According to AM05, In₄NSb₃ (I4̄2m) has a conventional cell volume of 466.8 Å³ and a number of atoms in the cell of 16.

According to PBE+U, Gd₉W₄Sb (P6₃/mmc) has a conventional cell volume of 764.4 Å³ and a number of formula units Z of 2.